Calculated properties

Hg1 Rb2 Sn1 Te4 [I-42m, #121]
functional: PET-OMAD-S (machine-learned potential)
cell volume V (Z = 2): 713.0 Å³

ZrTaGa [Imma]
functional: LDA
cell volume V: 215.1 Å³
number of formula units Z: 4

Nb1 Ni2 Ti3 [Fmm2, #42]
functional: r²SCAN+rVV10
conventional cell volume: 352.9 Å³
number of formula units Z: 4

AuCdGaTe3 [P1]
functional: r2SCAN
volume of the conventional unit cell: 191.1 Å³
number of atoms in the cell: 6

rock salt titanium(IV) carbide [Fm-3m, #225]
functional: r2SCAN
conventional cell volume (Z = 4): 81.05 Å³

As1 B1 Ga1 Sb1 [Pmm2, #25]
functional: PBEsol
volume of the conventional unit cell (4 atoms): 81.17 Å³

Ga2SeS [P3m1]
functional: PET-MAD-S 1.6+D3(BJ) (machine-learned potential)
conventional cell volume: 182.4 Å³
number of formula units Z: 2

Br1 Cs2 I3 Pb1 [Immm, #71]
functional: HSE06
unit cell volume: 733.0 Å³
number of formula units Z: 2
volume per atom: 52.36 Å³

delafossite copper indium oxide
functional: PBE
volume of the unit cell (hexagonal axes, 12 atoms): 170.7 Å³

Cs3 F6 K2 Tl1 [C2/m, #12]
functional: r2SCAN
conventional cell volume (24 atoms): 557.8 Å³

3R-silver indium oxide
functional: PBE+D4
volume of the conventional unit cell (hexagonal axes, Z = 3): 181.5 Å³
volume per atom: 15.12 Å³

N2 Nb3 [Immm, #71]
functional: r2SCAN
unit cell volume (10 atoms): 123.7 Å³

Co1 Cu1 [P-3m1, #164]
functional: LDA
unit-cell volume: 62.98 Å³
number of formula units Z: 3
volume per atom: 10.50 Å³

Cu3 Nb1 S2 Te2 [Cmm2, #35]
functional: PBEsol
unit cell volume (16 atoms): 360.2 Å³

TaVO5 [Cmmm]
functional: PBEsol
cell volume: 478.5 Å³
number of atoms in the cell: 28
volume per atom: 17.09 Å³

As1 Cl1 Cu2 [P3m1, #156]
functional: MACE-MPA-0 (machine-learned potential)
unit cell volume: 78.14 Å³
number of atoms in the cell: 4